Computed values

Q: What does HISS give for Ti2HfNi [P4/mmm]?
A: The lowest q = 0 optical phonon frequency ν_opt (minus sign if imaginary) is 97.38 cm⁻¹.

Q: What does HSE06+SOC give for n-type carriers in NaTlO2 [R-3m]?
A: The Seebeck coefficient S at T = 600 K and doping concentration 1e+18 cm⁻³ is -418 μV K⁻¹, the Seebeck coefficient S at T = 600 K and doping concentration 1e+19 cm⁻³ is -226 μV K⁻¹ and the Seebeck coefficient S at T = 600 K and doping concentration 1e+20 cm⁻³ is -78 μV K⁻¹.

Q: What does r2SCAN give for a 2D sheet of ordered MoS0.5Se1.5 [Pmc2_1] (1 monolayer) (remark: doubtful)?
A: The surface ionization energy is 5.82 eV.

Task: estimate the r2SCAN result for VCu5Al2 [P4/mmm].
Answer: Vzz(V) -0.05 ×10²¹ V/m², vanadium electric field gradient (EFG) asymmetry parameter 0.00, V NQCC (absolute value) 0.068 MHz and highest-frequency V NQR line 0.015 MHz

Q: What does r2SCAN give for Sr8In2Sn [Immm]?
A: The D(EF) with spin-orbit interaction is 0.36 per eV per atom.

Task: estimate the r2SCAN result for BaTiN2 [P4/nmm] (T/K = 600).
Answer: κL ∥ a (within one 100 nm grain) 4.2 W/(m K), intragranular κ_lat along the b axis (grain size 100 nm) 4.2 W/(m K) and lattice contribution to the thermal conductivity along c within one grain of size 100 nm 2.4 W/(m K)

Task: estimate the r2SCAN+SOC result for MgFeP [P4/nmm].
Answer: MAE/V -0.41 MJ/m³ and MAE -0.11 meV per magnetic atom

Task: estimate the r2SCAN+rVV10 with HSE06 band edges result for Mg_Cd in ordered Mg0.25Cd0.75Te [P-43m] (at the defect's most favorable μ limit).
Answer: E_form at the VBM (q = 0) 0.01 eV